MnNbP (P-62m); r²SCAN; volume: 13.6 Å³ per atom